Calculated properties

[PBEsol] Ag1 Te2 V1 in R-3m (remark: not the ground state): total spin moment = 2.09 μB/formula unit
[r2SCAN+rVV10] ZrSeS in F-43m: total spin moment = 0.00 μB/formula unit
[PBE] Co2 Fe5 In12 in P-1 (remark: another spin order may be lower): total spin moment = 13.1 μB/formula unit
[r2SCAN] B1 C1 Ni1 Y1 in P4/nmm: total spin moment = 0.00 μB/formula unit
[r2SCAN] Na2 O6 Sc2 Tc1 in C2/m: total spin moment = 0.00 μB/formula unit
[r2SCAN+rVV10] MnTeO3 in R3c: total spin moment = 0.00 μB/formula unit
[r2SCAN] MgCo2 in Fd-3m: total spin moment = 3.22 μB/formula unit
[vdW-DF-C09] Cl1 Fe1 N2 Zr1 in F222: total spin moment = 0.00 μB/formula unit
[r2SCAN] O11 Ta4 Tl2 in C2/c: total spin moment = 0.00 μB/formula unit
[PBE+U] B2 Li4 Mn1 O6 in Pnnm (remark: other calculations of this phase find no net moment): total spin moment = 5.00 μB/formula unit
[r2SCAN+rVV10] F5 In1 Sn1 in P4: total spin moment = 0.00 μB/formula unit
[r2SCAN+U] Cr1 Hg2 O5 in C2/m: total spin moment = 0.00 μB/formula unit